{"formula": "rhombohedral TeSe2", "sg": "R-3m, rhombohedral", "case": "Fe_Te, growth conditions giving the lowest defect formation energy", "xc": "r2SCAN+rVV10 with HSE06 band edges", "remark": "further charges may be stable", "midgap formation energy [eV]": 0.54}